Simulation summary

formula; symmetry; theory; hole polaron binding energy (Fröhlich model) [meV]; Fröhlich polaron binding energy Ep (electron) [meV]
Ca₂HfO₄; #55; r2SCAN meta-GGA; 361; 175